Ag1 Au2 Ba8 P1 (space group P2/m) | r2SCAN | E_above_hull: 35 meV atom⁻¹ | energy of cohesion: 3.01 eV atom⁻¹ | electronic DOS g(E_F): 0.67 per eV per atom | Sommerfeld constant without mass enhancement: 19.0 mJ/(mol K²) | volumetric mass density: 4.60 g cm⁻³ | DFT+SOC formation energy: -0.555 eV atom⁻¹
YScTeSe (space group R3m) | r2SCAN | E_above_hull: 60 meV atom⁻¹ | energy of cohesion: 4.89 eV atom⁻¹ | electronic DOS g(E_F): 0.13 per eV per atom | Sommerfeld constant without mass enhancement: 1.20 mJ/(mol K²) | volumetric mass density: 5.73 g cm⁻³ | DFT+SOC formation energy: -1.651 eV atom⁻¹